DFT results

| Formula | Symmetry | Theory | Remark | Result |
|---|---|---|---|---|
| monoclinic Fe2Pd8Ga | #12 | DFT-PBEsol | - | volume of the unit cell (22 atoms) 309.5 Å³ |
| orthorhombic Th2Se3S | #26 | r²SCAN+rVV10 | - | volume of the unit cell 294.5 Å³; number of atoms in the cell 12 |
| trigonal Ga3TiS6 | #162 | r²SCAN+rVV10 | - | volume of the unit cell (20 atoms) 415.6 Å³ |
| monoclinic C2CuN2S2 | #14 | r²SCAN+D3(BJ) | - | volume of the unit cell (Z = 2) 243.9 Å³ |
| monoclinic bismuth(III) selenide (Bi2Se3) | #15 | r²SCAN+rVV10 | - | volume of the unit cell (Z = 4) 613.0 Å³ |
| trigonal InBP2 | #156 | DFT-PBE | - | volume of the unit cell (Z = 1) 74.81 Å³ |
| tetragonal Ca4AuBiO | #107 | r²SCAN+rVV10 | - | volume of the unit cell (Z = 2) 349.7 Å³ |
| monoclinic CdMnS2 | #8 | DFT-PBEsol | - | volume of the unit cell 178.7 Å³; number of formula units Z 2 |
| tetragonal LaCoGe3 | #107 | revPBE+D3 | - | volume of the unit cell (10 atoms) 180.0 Å³ |
| YTl2BiSeS3 | Pm | DFT-r2SCAN | - | volume of the unit cell (8 atoms) 220.4 Å³; volume per atom 27.55 Å³ |
| Fe2RuZnN | P4/mmm | DFT-r2SCAN | - | volume of the unit cell 57.90 Å³; number of atoms in the cell 5 |
| Hf2ZrNbO8 | Amm2 | PET-OMAD-S (machine-learned potential) | - | volume of the unit cell (24 atoms) 257.6 Å³ |
| cubic Bi3AlO | #221 | DFT (LDA) | - | volume of the unit cell (Z = 1) 118.4 Å³ |
| Ti6V6CrCu2 | Fmmm | DFT-r2SCAN | - | volume of the unit cell (60 atoms) 856.4 Å³; volume per atom 14.27 Å³ |
| tetragonal Al2NP | #115 | MACE-MPA-0 (machine-learned potential) | - | volume of the unit cell 59.05 Å³; number of atoms in the cell 4 |
| D019 Ti3In | P63/mmc | DFT-HSE06 | - | volume of the unit cell (Z = 2) 142.7 Å³; volume per atom 17.84 Å³ |
| Fe2PtPd | Cmmm | BLYP | - | volume of the unit cell 117.7 Å³; number of atoms in the cell 8 |
| I-copper tungsten sulfide | - | DFT (LDA) | - | volume of the unit cell (Z = 2) 273.5 Å³ |
| PtSe2 | R-3m | r²SCAN+D3(BJ) | - | volume of the unit cell (hexagonal axes, Z = 3) 202.6 Å³ |
| cubic HgSc2S4 | #227 | DFT-r2SCAN | - | volume of the unit cell 1257 Å³; number of atoms in the cell 56 |
| hexagonal Ti35W | #187 | DFT-r2SCAN | - | volume of the unit cell (Z = 1) 620.6 Å³ |
| rhombohedral SrBiAlTiO6 | #146 | DFT-r2SCAN | - | volume of the unit cell (hexagonal axes) 351.6 Å³; number of formula units Z 3 |
| orthorhombic InGaNSb | #25 | DFT-PBEsol | - | volume of the unit cell (Z = 1) 82.85 Å³ |
| orthorhombic Hf3Ti3In2 | #71 | DFT-r2SCAN | - | volume of the unit cell (16 atoms) 324.8 Å³ |
| monoclinic Al2Ga2SnSb2Te | #5 | PET-OMAD-S (machine-learned potential) | - | volume of the unit cell 467.7 Å³; number of formula units Z 2 |
| cubic Ag3Mo | #225 | DFT-r2SCAN | not the ground state; doubtful: the cell isn't fully relaxed | volume of the unit cell (16 atoms) 286.0 Å³ |
| hexagonal YbMgSn | #189 | DFT-PBEsol | - | volume of the unit cell 225.7 Å³; number of formula units Z 3 |
| rhombohedral LiAl2NbO6 | #146 | DFT-PBEsol | - | volume of the unit cell (hexagonal axes, Z = 3) 284.1 Å³ |
| trigonal C2NbMo3 | #164 | DFT-PBEsol | - | volume of the unit cell 151.3 Å³; number of atoms in the cell 12 |
| orthorhombic InAl2P2As | #44 | DFT-PBEsol | - | volume of the unit cell 273.1 Å³; number of atoms in the cell 12 |
| orthorhombic Ba2BiInSe5 | #36 | optB86b-vdW | - | volume of the unit cell 1091 Å³; number of atoms in the cell 36 |
| orthorhombic LaCu2Zn10 | #69 | DFT-r2SCAN | - | volume of the unit cell (Z = 4) 794.0 Å³; volume per atom 15.27 Å³ |